Simulation summary

B6Co20V3(100) surface (space group Fm-3m)
functional: DFT-r2SCAN
surface energy per unit area: 2.9 J m-2

Li3MnAsO6 (space group C2)
functional: r²SCAN+U
ΔE_hull: 60 meV/atom
density: 4.10 g/cm^3

Cu2O2S2Sr2Zn (space group I4/mmm)
functional: DFT-r2SCAN
one-dimensional r.m.s. amplitude of vibration of strontium atoms at 0 K: 0.040 Å
one-dimensional r.m.s. amplitude of vibration of copper atoms at 0 K: 0.059 Å
one-dimensional r.m.s. amplitude of vibration of zinc atoms at 0 K: 0.045 Å
one-dimensional r.m.s. amplitude of vibration of oxygen atoms at 0 K: 0.060 Å
one-dimensional r.m.s. amplitude of vibration of sulfur atoms at 0 K: 0.053 Å

Mg5S4Se (space group I4/mmm), iron atom occupying a magnesium lattice site (FeMg), 2a site (0, 0, 0), most favorable growth conditions for the defect
functional: r²SCAN with HSE06 band edges
formation energy E_f of the defect with charge +3 for a Fermi level at the top of the valence band: -0.76 eV
formation energy E_f of the defect with charge +2 for a Fermi level at the top of the valence band: -0.88 eV
formation energy E_f of the defect with charge +1 for a Fermi level at the top of the valence band: -0.69 eV
formation energy E_f of the defect with charge 0 for a Fermi level at the top of the valence band: 0.54 eV
formation energy E_f of the defect with charge -1 for a Fermi level at the top of the valence band: 3.58 eV

BiLaO4 (space group C2/c), lanthanum-on-bismuth antisite (LaBi)
functional: r²SCAN with HSE06 band edges
zero-phonon line for hole capture in charge state -2: 1.38 eV
E_rel (h⁺ capture at q = -2): 0.41 eV
classical activation energy for non-radiative capture of a hole by the defect with charge -2: 0.56 eV
peak photon energy emitted if hole capture by the -2 charge state is radiative: 0.97 eV

Mo2O8PbSr (space group I-4), at the lattice parameters of CaPbMo2O8
functional: DFT-r2SCAN
reciprocal of the direction-averaged inverse hole effective mass: 1.684 m₀

RbCu2Br3 (space group Cmcm), Se substituting for Br (4-fold site), 1 in 12
functional: DFT-HSE06
unit cell dimension a: 9.854 Å
cell parameter along the b axis: 12.94 Å
cell parameter along the c axis: 5.583 Å
mean distance between the dopant and its 4 nearest neighbours: 2.379 Å
change in average atomic volume: -1.202 %

Ge2NbSi4Ta2 (space group C222)
functional: DFT-PBEsol
formation energy from the elements: -0.5 eV/atom

Cu2MnO5 (space group P-1)
functional: r²SCAN+U shifted to the HSE06 gap
real part of the refractive index at 589 nm with the electric field 36° off the a axis: 1.84
refractive index n for 589 nm light polarised at 39° to the c axis: 2.75
n(589 nm) at 40° from the b axis: 3.39

Y4CoGa3 (space group Pmm2)
functional: r²SCAN + spin-orbit coupling
total spin magnetisation (μ₀M_spin): 0.06 T

AlCu6Sn (space group Pmm2)
functional: DFT-r2SCAN
C_abs/V of a small sphere in water (400–700 nm): 22 μm²/μm³
C_abs/V of a small sphere in water (700–1350 nm): 1.6 μm²/μm³

fluorite CdF2 (space group Fm-3m), holes
functional: r²SCAN + spin-orbit coupling
maximum S²σ/τ at 300 K: 41 ×10¹⁰ W/(m K² s)
maximum S²σ/τ at 600 K: 57 ×10¹⁰ W/(m K² s)
maximum S²σ/τ at 900 K: 59 ×10¹⁰ W/(m K² s)

Co3FeGe (space group Cmcm)
functional: DFT-r2SCAN
Ge 4p electron count per atom (filled states): 3.4
centroid of the occupied Ge 4p PDOS (EF = 0): -4.97 eV

CoHfP (space group Pnma)
functional: DFT-r2SCAN
Re(ε) at 633 nm: 5.3
imaginary part of the dielectric function at 633 nm: 24

benitoite-type KMgO9P3, potassium vacancy defect (VK)
functional: r²SCAN with HSE06 band edges
remark: further charges may be stable
(0/−) CTL above the VBM: 1.63 eV
(0/−) CTL below the CBM: 5.38 eV

tungsten ditelluride (001)/TaNi3(010) stack
functional: r²SCAN+rVV10
interface separation energy: 1.79 J m-2
minimum distance across the interface d_min: 2.44 Å
contact potential difference Φ(film) − Φ(substrate): -0.15 eV

Ca5Se4Te (space group I4/m)
functional: r²SCAN+rVV10
conduction-band effective mass parallel to the ab plane: 0.42 m₀
conduction-band effective mass along c: 0.36 m₀

FeO6SbV (space group P4_2nm)
functional: r²SCAN+U
one-dimensional r.m.s. amplitude of vibration of iron atoms at 298 K: 0.063 Å
one-dimensional r.m.s. amplitude of vibration of vanadium atoms at 298 K: 0.058 Å
one-dimensional r.m.s. amplitude of vibration of antimony atoms at 298 K: 0.051 Å
one-dimensional r.m.s. amplitude of vibration of oxygen atoms at 298 K: 0.069 Å

Pt impurity at the Ni site of the NiSi(001)/Si(001) heterointerface, 1.12×10¹⁴/cm²
functional: DFT-r2SCAN
remark: an idealized interface; this method failed its lab check
electron Schottky barrier height: 0.66 eV
p-type Schottky barrier height: 0.12 eV

O17P6Sr2 (space group P2_1)
functional: DFT-r2SCAN
conduction-band effective mass along b: 0.51 m₀
effective electron mass at 6° to the ab-plane normal: 0.53 m₀
electron effective mass along a direction 6° from [100]: 0.54 m₀

BaCaN3Re (space group P6_3/mmc)
functional: DFT-r2SCAN
Ba-site Vzz: 3.54 ×10²¹ V/m²
asymmetry parameter of the electric field gradient at Ba: 0.00
absolute value of the nuclear quadrupole coupling constant of barium: 20.2 MHz
highest nuclear quadrupole resonance frequency of barium: 10.1 MHz
Ca-site Vzz: -3.92 ×10²¹ V/m²
asymmetry parameter of the electric field gradient at Ca: 0.00

zinc blende ZnS, lithium interstitial migration, charge state +1
functional: DFT-r2SCAN
remark: this method missed its lab check
migration barrier in all three dimensions: 0.59 eV

F6FeSn (space group C2/m)
functional: r²SCAN+U
F 2p electron count per atom (filled states): 5.7
centroid of the occupied F 2p PDOS (E_VBM = 0): -5.33 eV

PdV2 (space group P4/nmm), at 4 gigapascals
functional: DFT-HSE06
density of states within about 0.2 eV of the Fermi energy: 0.604 states/eV per atom